| crystal | symmetry | system | theory | remark | result |
|---|---|---|---|---|---|
| monoclinic CaAc2PtO6 | P21/c, monoclinic | - | r2SCAN | - | field gradient Vzz (Ca) 0.30 ×10²¹ V/m²; field gradient's asymmetry (Ca) 0.87; quadrupole coupling size (Ca) 0.293 MHz; highest NQR line (Ca) 0.058 MHz; field gradient Vzz (Ac) -24.3 ×10²¹ V/m²; field gradient's asymmetry (Ac) 0.26 |
| tetragonal Sc4TiAu5 | P4/mmm, tetragonal | - | r2SCAN | metallic, and in good metals electrons carry most of the heat | bulk over shear modulus 3.06; longitudinal sound speed 4.04 km/s; transverse sound speed 1.93 km/s; mean sound speed 2.17 km/s; Debye temperature 242 K; minimum lattice thermal conductivity 0.62 W/(m K) |
| monoclinic La4Ni3C5 | C2/m, monoclinic | - | r2SCAN | - | mean interband ε2 from 800 to 2500 nm 28 |
| rhombohedral C18H48GeSi4 | R3, rhombohedral | - | HSE06 | - | computed band gap 5.77 eV |
| TiAl2 | I41/amd | (116) surface, ending in TiAl2 over TiAl2 | r2SCAN | - | tensile surface stress averaged over directions 2.1 N/m |
| PtAu3 | P4/mmm | - | PET-OMAD-S (machine-learned potential) | - | bulk modulus 186 GPa |
| Ba4B2ON4 | Cmce | C on O's site, in the growth that favours it most | r²SCAN with HSE06 band edges | - | formation energy with Fermi level in mid gap 3.41 eV |
| orthorhombic K2MgAu4S4 | Ibam, orthorhombic | - | r2SCAN | - | mean Bader basin volume (K) 21.7 Å³; mean Bader basin volume (Mg) 6.1 Å³; mean Bader basin volume (Au) 27.6 Å³; mean Bader basin volume (S) 27.7 Å³ |
| tetragonal Cs8Te | I4/m, tetragonal | - | r²SCAN, from the optical spectrum | - | plasma energy of the free electrons 2.06 eV |
| trigonal Mn2PtNi9 | P-3m1, trigonal | - | r2SCAN | - | density of states within about 0.4 eV of the Fermi level 0.813 states/eV per atom; spin polarisation near the Fermi level -53.24 %; largest spin moment on one atom 3.667 μB |
| orthorhombic Ti3Pt2Zn2 | Cmmm, orthorhombic | - | r2SCAN | - | states at the Fermi level 0.48 per eV per atom |
| monoclinic NiSiS3 | C2/m, monoclinic | - | r²SCAN+rVV10 | without LO-TO splitting | highest zone-center phonon frequency 591 cm⁻¹ |
| monoclinic Cd3HgF8 | Pm, monoclinic | - | r²SCAN+SOC | - | energy of mixing from HgF2 and CdF2 in the Pnma structure 1.468 meV/atom |
| AgInS2 | R-3m | - | HSE06+SOC | - | undoped Seebeck coefficient with scattering by density of states (600 K) -716 μV/K; undoped Seebeck coefficient with scattering by density of states (900 K) -490 μV/K |
| trigonal Mg3Y3PtSi2 | P31m, trigonal | - | r2SCAN | - | density of states within about 0.4 eV of the Fermi level 0.335 states/eV per atom |
| rhombohedral AcAlF6 | R-3m, rhombohedral | - | r2SCAN | - | field gradient Vzz (F) -6.29 ×10²¹ V/m²; field gradient's asymmetry (F) 0.93 |